Calculated properties

Formula, Symmetry, Case, Theory, Remark, Result
MgCo5Ga4, P4/mmm, -, r2SCAN, -, mean Bader basin volume V_Bader of Mg 5.2 Å3; mean Bader basin volume V_Bader of Co 13.8 Å3; mean Bader basin volume V_Bader of Ga 11.8 Å3
CaNiRuGe2, I-4m2, -, r2SCAN, -, color coordinate L* 72; redness (a*) 5; CIE 1976 b* coordinate 4; C* value in CIELAB color space 7
NiRu2Ga3, Cmmm, -, r2SCAN, -, per-atom electron population of the occupied Ga(4p) states 2.1; centroid of the occupied Ga 4p PDOS (E_F = 0) -4.36 eV
Ni5Pt4Cu4, I4/m, -, r2SCAN, -, Ni–Ni nearest-neighbor distance 2.50 Å; Cu–Cu nearest-neighbor distance 2.51 Å; d_NN(Ni–Pt) 2.53 Å
Sr3SbSe4, I4/mmm, -, r2SCAN+rVV10, -, electronic density of states N(E_F) with SO coupling 0.11 per eV per atom
Ba2Zn3Si4, C2/m, -, r2SCAN, -, G-modulus 40.7 GPa; E 100 GPa; Poisson ratio 0.23; density ρ 5.00 g/cc; K 61.2 GPa
chalcopyrite magnesium germanium arsenide, -, -, PBE0-1/3, -, calculated minimum direct band gap 2.629 eV
YRh2GaSn, P4/nmm, -, PBEsol, -, ΔH_f -0.73 eV per atom
Be2HgZnSe4, Cm, +5.4% shear strain between [100] and [010], PBEsol, doubtful, direction-averaged optical dielectric constant 7.897; orientationally averaged refractive index in the long-wavelength limit 2.810
CrPd2Pt9, P4/mmm, -, r2SCAN, -, ΔH_f -0.14 eV per atom
cubic perovskite barium germanate, -, -, r2SCAN, -, percentage of solar radiation absorbed by an opaque slab 85 %; visible light transmittance of a 10 nm film 86 %; avg. Im ε_inter for λ from 800 to 2500 nm 1.8
ordered MgSe0.5S0.5, P3m1, vacancy on the selenium sublattice, r2SCAN with HSE06 band edges, -, "E_ZPL (hole capture, initial charge +1) 1.95 eV; reorganisation energy λ for hole capture by a centre of charge +1 1.35 eV; average vibrational quantum for hole capture by a center of charge +1 25 meV; Huang–Rhys factor S (lower bound, hole capture, q = +1) 54.1; classical barrier for nonradiative hole capture in charge state +1 0.07 eV"
Ba2SmCu3O6, P4/mmm, "(101) slab, 3.7 Å film", SevenNet-l3i5 (machine-learned potential), -, γ_surf 0.74 J m-2
Mg6Ag10Ga, P-31m, -, r2SCAN, -, mean Bader basin volume V_Bader of Mg 6.2 Å3; mean Bader basin volume V_Bader of Ag 24.6 Å3; mean Bader basin volume V_Bader of Ga 25.1 Å3
Li7Ba2CuN4, Imm2, -, r2SCAN, -, ΔE_hull 10 meV per atom; cohesive energy 3.20 eV per atom; density ρ 3.60 g/cc
C6H4HgN4S2, C2/c, -, r2SCAN+rVV10, -, per-atom electron population of the occupied H(1s) states 0.7; VBM-referenced center of mass of the occupied H 1s partial DOS -6.49 eV; per-atom electron population of the occupied S(3p) states 4.3; VBM-referenced center of mass of the occupied S 3p partial DOS -2.58 eV
Fr2PdF4, P4/mmm, -, r2SCAN, -, m_h* along c 1.0 m_e
C3N2H4I, C2/m, "sheet, 2 layers", rVV10, -, energy of cleavage 0.35 J m-2
Co2Hf3Ge4, C2/m, -, PET-OMat-S (machine-learned potential), -, volume 16.3 Å³/atom
MnAgAu2, I-4m2, -, r2SCAN, -, electronic DOS at the Fermi energy 0.31 per eV per atom
trigonal K3ErV2O8, -, hole-type charge carriers, HSE06, -, thermoelectric power at 900 K and a carrier density of 1e+18 cm⁻³ 853 μV/K; thermoelectric power at 900 K and a carrier density of 1e+19 cm⁻³ 655 μV/K; thermoelectric power at 900 K and a carrier density of 1e+20 cm⁻³ 456 μV/K; thermoelectric power at 900 K and a carrier density of 1e+21 cm⁻³ 258 μV/K
NiCu3, Pm-3m, "(111) slab, no spin", r2SCAN, -, γ_surf 1.73 J m-2
PuRuF6, P-1, -, r2SCAN, -, electron DOS effective mass 18 m_e; N_c at 300 K 1.9e+21 per cm³; energy separation to the next conduction band of the same spin 0.64 eV; effective mass (holes) 45 m_e; effective hole mass for density of states calculations 28 m_e; valence-band effective DOS at 300 K 3.7e+21 per cm³
NiScAlO4, Imma, -, r2SCAN+U, -, G-modulus 97.5 GPa; E 252 GPa; Poisson ratio 0.29; density ρ 4.43 g/cc; K 201 GPa; universal anisotropic index 0.08
V3B3C, Cmcm, -, r2SCAN, -, product of resistivity and electron mean free path along the least favourable axis 33.2 ×10⁻¹⁶ Ω m²
PbBi2Te4/Bi2Se3 van der Waals heterostructure, -, -, HSE06 with r2SCAN's spin-orbit shift, -, calculated bandgap of the bottom layer 0.915 eV
ordered Cd0.25Zn0.75S, P-43m, -, r2SCAN+rVV10, -, G-modulus 28 GPa; E 75 GPa
Ti2CoGa3, P63/mmc, "(10-10) slab, 4.3 Å film", HISS, doubtful: it includes the strain energy of another functional's geometry, γ_surf 1.57 J m-2
NaBC, P63/mmc, -, r2SCAN, -, ΔH_f -0.17 eV per atom
2H-tungsten disulfide, P63/mmc, rhenium-for-tungsten substitution, HSE06, the donor level of Re_W is probably too deep, donor level (+/0) above E_v 1.06 eV; donor level (+/0) below E_c 0.44 eV; acceptor level (0/−) above E_v 1.47 eV; acceptor level (0/−) below E_c 0.03 eV
ScPd6Zn3, P21/m, -, r2SCAN, -, electronic DOS at the Fermi energy 0.26 per eV per atom
Sr3In2, C2/c, -, r2SCAN, -, mean Bader effective charge Q_B of Sr 1.23 e; mean Bader effective charge Q_B of In -1.85 e